DFT results

crystal & symmetry & theory & result \\
\hline
sodium cobalt copper hydride (Na$_{2}$CoCuH$_{6}$) & P$\bar{3}$m1 & r2SCAN & ab-plane effective electron mass 0.85 m_0; electron effective mass along [001] 0.45 m_0 \\
lithium zinc oxide (Li$_{10}$Zn$_{4}$O$_{9}$) & P4$_{2}$/nmc & r2SCAN & ab-plane effective electron mass 0.59 m_0; electron effective mass along [001] 0.49 m_0 \\
BaNpO$_{2}$(PO$_{4}$)·H$_{2}$O & P2$_{1}$/c & r2SCAN & b-axis electron effective mass 19 m_0; electron effective mass along [001] 24 m_0 \\
rubidium lithium magnesium chloride (Rb$_{3}$LiMg$_{2}$Cl$_{8}$) & P$\bar{3}$m1 & r2SCAN+rVV10 & ab-plane effective electron mass 0.45 m_0; electron effective mass along [001] 0.44 m_0 \\
CuFe$_{2}$O$_{24}$P$_{6}$Ti$_{3}$ & P1 & r2SCAN+U & m$_{e}$* at 11° from [011] 14 m_0; m$_{e}$* at 15° from [110] 33 m_0 \\
CeN$_{2}$PaTe & I4mm & r2SCAN & ab-plane effective electron mass 0.67 m_0; electron effective mass along [001] 2.0 m_0 \\
C$_{12}$H$_{8}$N$_{2}$O$_{4}$Zn & Fdd2 & r2SCAN+rVV10 & electron effective mass along a 10 m_0; electron effective mass along [001] 15 m_0; b-axis electron effective mass 32 m_0 \\
BKS$_{2}$ & R$\bar{3}$c & r2SCAN & ab-plane effective electron mass 2.8 m_0; electron effective mass along [001] 4.1 m_0 \\
BaMgBe2F8 & C2/m & r2SCAN & electron effective mass at 6° from the c axis 0.77 m_0; electron effective mass perpendicular to that direction 0.57 m_0 \\
AgBSe$_{2}$ & Cm & r2SCAN+rVV10 & m$_{e}$* at 29° from [101] 0.14 m_0; m$_{e}$* at 12° from [10$\bar{1}$] 0.27 m_0; b-axis electron effective mass 2.4 m_0 \\
potassium strontium iridium oxide (KSr$_{3}$IrO$_{6}$) & R$\bar{3}$c & r2SCAN & ab-plane effective electron mass 6.0 m_0; electron effective mass along [001] 7.4 m_0 \\
Al$_{10}$O$_{19}$Si$_{2}$ & Cmc2$_{1}$ & r2SCAN & electron effective mass along [001] 0.46 m_0; electron effective mass along a 0.50 m_0; b-axis electron effective mass 0.71 m_0 \\
calcium tin oxide (CaSnO$_{3}$) & I4/mcm & r2SCAN & ab-plane effective electron mass 0.34 m_0; electron effective mass along [001] 0.32 m_0 \\
calcium gold scandium telluride (CaAuScTe$_{3}$) & P2$_{1}$/m & r2SCAN+rVV10 & m$_{e}$* at 6° from the (100) plane normal 0.23 m_0; b-axis electron effective mass 0.38 m_0; electron effective mass at 6° from the c axis 2.4 m_0 \\
C$_{12}$H$_{14}$MoO$_{3}$Si & P$\bar{1}$ & r2SCAN+rVV10 & electron effective mass at 13° from the a axis 2.6 m_0; effective mass of electrons (16° from the normal to the a–c plane) 7.5 m_0; electron effective mass m$_{e}$* at 6° from the (001) normal 34 m_0 \\
K$_{2}$PtSSe & Imm2 & r2SCAN+rVV10 & electron effective mass along a 0.34 m_0; electron effective mass along [001] 0.55 m_0; b-axis electron effective mass 22 m_0 \\
calcium cadmium oxide (Ca$_{5}$CdO$_{6}$) & C2/m & r2SCAN & m$_{e}$* at 10° from [10$\bar{1}$] 0.42 m_0; m$_{e}$* at 10° from [101] 0.44 m_0; b-axis electron effective mass 0.45 m_0 \\
Nb2NiOsSn2 & I-42d & r2SCAN & ab-plane effective electron mass 0.65 m_0; electron effective mass along [001] 1.5 m_0 \\
BaCuSiTe$_{3}$ & Pc & r2SCAN+rVV10 & electron effective mass at 20° from the a axis 0.44 m_0; electron effective mass m$_{e}$* at 20° from the (001) normal 1.7 m_0; b-axis electron effective mass 5.8 m_0 \\
magnesium bismuth bromide (Mg$_{2}$BiBr) & Cmcm & r2SCAN+rVV10 & electron effective mass along a 0.091 m_0; electron effective mass along [001] 0.23 m_0; b-axis electron effective mass 0.24 m_0 \\
KLi2AgBr4 & I-42m & r2SCAN+rVV10 & ab-plane effective electron mass 0.44 m_0; electron effective mass along [001] 0.39 m_0 \\
calcium indium vanadium oxide (Ca$_{2}$InVO$_{6}$) & P2$_{1}$/c & r2SCAN & b-axis electron effective mass 2.3 m_0; electron effective mass at 6° from the c axis 2.8 m_0; m$_{e}$* at 6° from the (100) plane normal 7.3 m_0 \\
AlAs$_{2}$Li$_{3}$Mo$_{2}$O$_{14}$ & P$\bar{1}$ & r2SCAN & m$_{e}$* at 23° from [1$\bar{1}$1] 3.0 m_0; m$_{e}$* at 27° from the (100) plane normal 5.3 m_0; m$_{e}$* at 10° from [1$\bar{1}$$\bar{1}$] 8.8 m_0 \\
lithium tantalum niobium sulfide (Li$_{2}$TaNbS$_{4}$) & P$\bar{6}$m2 & r2SCAN & ab-plane effective electron mass 0.70 m_0; electron effective mass along [001] 0.50 m_0 \\